Q: What does DFT (r2SCAN) give for LaSc<sub>3</sub>Zn<sub>2</sub> (P4/mmm, tetragonal)?
A: The unit-cell volume (6 atoms) is 134.4 Å³.

Task: estimate the DFT (r2SCAN) result for Ca<sub>2</sub>Au<sub>3</sub>InGe<sub>4</sub> (P-4m2, tetragonal).
Answer: unit-cell volume (10 atoms) 211.0 Å³

Q: What does DFT (r2SCAN) give for Cu<sub>2</sub>Ni (P-3m1, trigonal)?
A: The unit-cell volume is 33.16 Å³ and the number of atoms in the cell is 3.

Task: estimate the AM05 result for beta-mercury sulfide (F-43m, cubic).
Answer: unit-cell volume (Z = 4) 210.0 Å³

Q: What does DFT (r2SCAN) give for K<sub>2</sub>Cu<sub>2</sub>TiSe<sub>4</sub> (P222, orthorhombic)?
A: The unit-cell volume (Z = 2) is 438.8 Å³ and the volume per atom is 24.38 Å³.

Task: estimate the r2SCAN+rVV10 result for PbGa2Cl6 (C2/c).
Answer: unit-cell volume (Z = 4) 1041 Å³

Q: What does r2SCAN+rVV10 give for RbSrBi (Pnma, orthorhombic)?
A: The unit-cell volume is 518.4 Å³, the number of atoms in the cell is 12 and the volume per atom is 43.20 Å³.

Q: What does PET-OMAD-S (machine-learned potential) give for InGaPSb (R3m, rhombohedral)?
A: The unit-cell volume (hexagonal axes) is 322.7 Å³ and the number of atoms in the cell is 12.

Task: estimate the DFT-PBE result for Ti<sub>2</sub>Ni<sub>2</sub>GeSi<sub>3</sub> (Pm, monoclinic).
Answer: unit-cell volume 112.9 Å³ and number of formula units Z 1

Task: estimate the r2SCAN+U result for Ba<sub>3</sub>FeW<sub>2</sub>O<sub>12</sub> (C2/c, monoclinic).
Answer: unit-cell volume 1184 Å³ and number of atoms in the cell 72

Q: What does PBE+D3(BJ) give for CdSn<sub>3</sub>O<sub>4</sub> (P4mm, tetragonal)?
A: The unit-cell volume is 141.0 Å³ and the number of atoms in the cell is 8.

Q: What does PET-OMat-S (machine-learned potential) give for SrMnSO<sub>2</sub> (P4/mmm, tetragonal)?
A: The unit-cell volume (5 atoms) is 77.72 Å³ and the volume per atom is 15.54 Å³.

Task: estimate the r2SCAN+rVV10 result for Cs3Ce2AcS6 (C2/m).
Answer: unit-cell volume (Z = 2) 780.5 Å³

Task: estimate the DFT-PBE result for PbHfO3 (R3m).
Answer: unit-cell volume (hexagonal axes, Z = 3) 219.1 Å³

Task: estimate the MACE-MPA-0 (machine-learned potential) result for Ag2MnAlS4 (C2).
Answer: unit-cell volume 349.2 Å³ and number of formula units Z 2

Task: estimate the DFT (r2SCAN) result for ordered Sc<sub>0.75</sub>Ga<sub>0.25</sub>N (I4/mmm, tetragonal).
Answer: unit-cell volume 175.4 Å³ and number of atoms in the cell 16

Q: What does DFT (r2SCAN) give for CrB-type strontium monosilicide (Cmcm, orthorhombic)?
A: The unit-cell volume (Z = 4) is 221.4 Å³.

Q: What does r2SCAN+rVV10 give for AlSiS<sub>3</sub> (P-31m, trigonal)?
A: The unit-cell volume is 195.9 Å³ and the number of atoms in the cell is 10.

Q: What does DFT (r2SCAN) give for CuMgAsO<sub>4</sub> (Cmcm, orthorhombic)?
A: The unit-cell volume is 307.7 Å³ and the number of formula units Z is 4.

Q: What does DFT-PBEsol give for NaCl-type calcium selenide?
A: The unit-cell volume is 202.8 Å³ and the number of formula units Z is 4.

Task: estimate the vdW-DF-cx result for V<sub>3</sub>Ag<sub>4</sub> (P6/mmm, hexagonal).
Answer: unit-cell volume (7 atoms) 105.9 Å³

Task: estimate the GFN1-xTB (tight binding) result for Si<sub>3</sub>GeSn<sub>2</sub> (Imm2, orthorhombic).
Answer: unit-cell volume (Z = 2) 305.1 Å³

Task: estimate the DFT (r2SCAN) result for HfMo6S8 (P-1).
Answer: unit-cell volume 286.2 Å³, number of formula units Z 1 and volume per atom 19.08 Å³

Q: What does r2SCAN+rVV10 give for LiBa3Rh (P63/mmc)?
A: The unit-cell volume is 422.7 Å³, the number of formula units Z is 2 and the volume per atom is 42.27 Å³.